First-principles data

| Formula | Space group | System | Theory | Result |
|---|---|---|---|---|
| BaTi(AsO4)2 | C2/m, No. 12 | mobile holes (h⁺) | r2SCAN + SOC | Seebeck coefficient at 300 K and a carrier concentration of 1e+18 cm⁻³ 708 μV/K; Seebeck coefficient at 300 K and a carrier concentration of 1e+19 cm⁻³ 510 μV/K; Seebeck coefficient at 300 K and a carrier concentration of 1e+20 cm⁻³ 312 μV/K; Seebeck coefficient at 300 K and a carrier concentration of 1e+21 cm⁻³ 123 μV/K |
| GeSi2S6 | C2/c, No. 15 | mobile holes (h⁺) | HSE06 + SOC | Seebeck coefficient at 300 K and a carrier concentration of 1e+18 cm⁻³ 533 μV/K; Seebeck coefficient at 300 K and a carrier concentration of 1e+19 cm⁻³ 336 μV/K; Seebeck coefficient at 300 K and a carrier concentration of 1e+20 cm⁻³ 158 μV/K |